Calculated properties

Calculations on Zr3Ta3Ir2 (Pmm2) with DFT-PBEsol yield a lowest zone-center optical phonon frequency (negative if imaginary) of 90.32 cm-1.